Simulation summary

Task: estimate the r²SCAN result for the amorphous SiO2/largely crystalline HfO2 stack with an Sc–P oxide layer, 75% Sc and 25% P (remark: a learned potential made the glass).
Answer: ΔVth -0.219 V, extra thickness 2.542 Å and ΔE per cation vs. crystalline oxide -0.122 eV